DFT results

H2 Np1 (Fm-3m), (001) plane strained biaxially by +2.4% by r²SCAN (remark: not the ground state) → volume per atom 12.1 A^3/atom
N2 Po1 Zr2 (C2/c) by r²SCAN → volume per atom 19.4 A^3/atom